crystal & symmetry & theory & result \\
\hline
wurtzite BN & - & DFT-LDA & cell volume V (Z = 2) 23.12 Å³; volume per atom 5.780 Å³ \\
monoclinic MgNb$_{2}$N$_{4}$ & No. 8 & r2SCAN meta-GGA & unit-cell volume 346.6 Å³; number of atoms in the cell 28 \\